{"formula": "CsTl4BrF4", "sg": "R-3m", "xc": "r2SCAN+rVV10", "E_f [eV/atom]": -1.85}
{"formula": "BaPt4Sb12", "sg": "Im-3", "xc": "DFT-r2SCAN", "E_f [eV/atom]": -0.41}
{"formula": "CoHfF₆", "sg": "P-1, no. 2", "xc": "r2SCAN+U", "E_f [eV/atom]": -3.41}
{"formula": "BaZn2Sb2", "sg": "Pnma", "xc": "DFT-r2SCAN", "E_f [eV/atom]": -0.67}
{"formula": "Ti2B2N", "sg": "P-6m2", "xc": "DFT-r2SCAN", "E_f [eV/atom]": -1.38}
{"formula": "CsPbBi", "sg": "Imm2, no. 44", "xc": "r2SCAN+rVV10", "E_f [eV/atom]": -0.42}
{"formula": "LaPtSb", "sg": "F-43m, no. 216", "xc": "DFT-HSE06", "E_f [eV/atom]": -1.37}
{"formula": "Lu₂HfO₅", "sg": "Cc, no. 9", "xc": "DFT-r2SCAN", "E_f [eV/atom]": -3.79}
{"formula": "SrCuPt₂O₆", "sg": "Cmmm, no. 65", "xc": "DFT-r2SCAN", "E_f [eV/atom]": -1.18}
{"formula": "Ba2NF", "sg": "Cccm", "xc": "DFT-r2SCAN", "E_f [eV/atom]": -1.94}
{"formula": "Rh₂TiSn", "sg": "Fm-3m, no. 225", "xc": "DFT-r2SCAN", "E_f [eV/atom]": -0.70}
{"formula": "Rb3CrI5Cl", "sg": "Amm2", "xc": "r2SCAN+rVV10", "E_f [eV/atom]": -1.33}
{"formula": "Ca₂PbSnO₆", "sg": "R3, no. 146", "case": "spin polarisation off", "xc": "DFT-r2SCAN", "E_f [eV/atom]": -2.22}
{"formula": "PbTiS₃", "sg": "P4mm, no. 99", "xc": "DFT-PBEsol", "E_f [eV/atom]": -0.94}
{"formula": "monoclinic double perovskite La₂MnFeO₆", "xc": "r2SCAN+U", "E_f [eV/atom]": -2.91}
{"formula": "SrLuAu₄", "sg": "P4/mmm, no. 123", "xc": "DFT-r2SCAN", "E_f [eV/atom]": -0.73}
{"formula": "LaRhGe3", "sg": "I4mm", "xc": "DFT-PBE", "E_f [eV/atom]": -0.76}
{"formula": "rubidium lead fluoride", "sg": "R3c, no. 161", "xc": "HSE06+D3", "E_f [eV/atom]": -2.58}
{"formula": "NaPtB", "sg": "Pbam, no. 55", "xc": "DFT-PBEsol", "E_f [eV/atom]": -0.30}
{"formula": "GdZrAu₂Ga₂", "sg": "P-6m2, no. 187", "xc": "DFT-r2SCAN", "E_f [eV/atom]": -0.77}
{"formula": "CaGeO₂(OH)₂", "sg": "Cc, no. 9", "xc": "r2SCAN+rVV10", "E_f [eV/atom]": -2.03}
{"formula": "CaIn₂As₂", "sg": "R-3m, no. 166", "xc": "rev-vdW-DF2", "E_f [eV/atom]": -0.62}
{"formula": "ZnMoO₄·H₂O", "sg": "P-1, no. 2", "xc": "DFT-r2SCAN", "E_f [eV/atom]": -1.67}
{"formula": "chromium diboride", "sg": "P6₃/mmc, no. 194", "case": "spin polarisation off", "expt.": "CrB2 (P6/mmm): formation enthalpy -30 kcal/mol, or -0.434 eV/atom (298 K)", "xc": "DFT-r2SCAN", "E_f [eV/atom]": -0.18}